First-principles data

## CsAlPo2 (C2/c)
r2SCAN shifted to the HSE06 gap + spin-orbit coupling results
calculated onset above band gap: 0.13 eV
onset of direct absorption at 10 per μm: 2.38 eV
direct absorption at 589 nm: 1.5 per μm
efficiency of an ideal solar cell 0.5 μm thick by direct absorption: 20.7 %

## potassium tin bromide K₃Sn₂Br₇ (#139)
r2SCAN+rVV10 shifted to the HSE06 gap results
calculated onset above band gap: 0.00 eV
onset of direct absorption at 10 per μm: 2.01 eV
direct absorption at 589 nm: 12 per μm
efficiency of an ideal solar cell 0.5 μm thick by direct absorption: 32.9 %

## Rb3KU2Te6 (C2/m)
r2SCAN+rVV10 shifted to the HSE06 gap results
calculated onset above band gap: 0.41 eV
onset of direct absorption at 10 per μm: 2.50 eV
direct absorption at 589 nm: 1.6 per μm
efficiency of an ideal solar cell 0.5 μm thick by direct absorption: 17.3 %

## K5Pb3As3 (Pnma)
r2SCAN+rVV10 shifted to the HSE06 gap results
calculated onset above band gap: 0.16 eV
onset of direct absorption at 10 per μm: 1.52 eV
direct absorption at 589 nm: 37 per μm
efficiency of an ideal solar cell 0.5 μm thick by direct absorption: 28.4 %

## thallium chromium selenide TlCr₃Se₅ (#12)
r2SCAN shifted to the HSE06 gap results
calculated onset above band gap: 0.59 eV
onset of direct absorption at 10 per μm: 1.94 eV
direct absorption at 589 nm: 21 per μm
efficiency of an ideal solar cell 0.5 μm thick by direct absorption: 18.3 %

## LaInS3 (Pnma)
r2SCAN shifted to the HSE06 gap results
calculated onset above band gap: 0.42 eV
onset of direct absorption at 10 per μm: 3.15 eV
direct absorption at 589 nm: 0.083 per μm
efficiency of an ideal solar cell 0.5 μm thick by direct absorption: 14.2 %

## lithium silver plutonium sulfide LiAgPuS₃ (#11)
r2SCAN shifted to the HSE06 gap results
calculated onset above band gap: 0.28 eV
onset of direct absorption at 10 per μm: 1.36 eV
direct absorption at 589 nm: 21 per μm
efficiency of an ideal solar cell 0.5 μm thick by direct absorption: 23.7 %

## BaPb₂O₂Te (#11)
r2SCAN+rVV10 shifted to the HSE06 gap results
calculated onset above band gap: 0.20 eV
onset of direct absorption at 10 per μm: 2.61 eV
direct absorption at 589 nm: 0.00 per μm
efficiency of an ideal solar cell 0.5 μm thick by direct absorption: 13.6 %

## CsPbI2Cl (P4/mmm)
r2SCAN shifted to the HSE06 gap + spin-orbit coupling results
calculated onset above band gap: 0.15 eV
onset of direct absorption at 10 per μm: 2.10 eV
direct absorption at 589 nm: 10 per μm
efficiency of an ideal solar cell 0.5 μm thick by direct absorption: 21.0 %

## 4H-SnSe2 (P63mc)
r2SCAN+rVV10 shifted to the HSE06 gap results
calculated onset above band gap: 0.69 eV
onset of direct absorption at 10 per μm: 2.19 eV
direct absorption at 589 nm: 7.1 per μm
efficiency of an ideal solar cell 0.5 μm thick by direct absorption: 16.4 %

## strontium lead tin bromide SrPb₂SnBr₈ (#10)
r2SCAN shifted to the HSE06 gap + spin-orbit coupling results
calculated onset above band gap: 0.31 eV
onset of direct absorption at 10 per μm: 3.23 eV
direct absorption at 589 nm: 0.00 per μm
efficiency of an ideal solar cell 0.5 μm thick by direct absorption: 6.1 %

## sodium copper oxide NaCu₂O₂ (#62)
r2SCAN shifted to the HSE06 gap results
calculated onset above band gap: 0.17 eV
onset of direct absorption at 10 per μm: 3.05 eV
direct absorption at 589 nm: 0.00 per μm
efficiency of an ideal solar cell 0.5 μm thick by direct absorption: 7.0 %

## CdZnSeS (#160)
r2SCAN shifted to the HSE06 gap results
calculated onset above band gap: 0.06 eV
onset of direct absorption at 10 per μm: 3.58 eV
direct absorption at 589 nm: 2.4 per μm
efficiency of an ideal solar cell 0.5 μm thick by direct absorption: 26.3 %

## RbCuMoCl6 (C2)
r2SCAN+U+rVV10 shifted to the HSE06 gap results
calculated onset above band gap: 0.09 eV
onset of direct absorption at 10 per μm: 2.22 eV
direct absorption at 589 nm: 4.5 per μm
efficiency of an ideal solar cell 0.5 μm thick by direct absorption: 20.1 %

## bismuth protactinium molybdenum oxide Bi₂PaMoO₈ (#65)
r2SCAN shifted to the HSE06 gap results
calculated onset above band gap: 0.44 eV
onset of direct absorption at 10 per μm: 2.42 eV
direct absorption at 589 nm: 0.19 per μm
efficiency of an ideal solar cell 0.5 μm thick by direct absorption: 14.0 %

## LiAc3Co2O9 (P-3m1)
r2SCAN+U shifted to the HSE06 gap results
calculated onset above band gap: 0.40 eV
onset of direct absorption at 10 per μm: 2.78 eV
direct absorption at 589 nm: 0.00 per μm
efficiency of an ideal solar cell 0.5 μm thick by direct absorption: 8.2 %